Calculated properties

orthorhombic Na₂AuAs (#63) by HSE06 with spin-orbit coupling → E_inv (HSE06, negative for inverted bands) 0.74 eV, SOC-included electronic gap at the HSE06 level 0.70 eV, HSE06 topological band gap 0.00 eV
tetragonal Ag₂CdGeO₄ (#82) by HSE06 with spin-orbit coupling → E_inv (HSE06, negative for inverted bands) 1.53 eV, SOC-included electronic gap at the HSE06 level 0.81 eV, HSE06 topological band gap 0.00 eV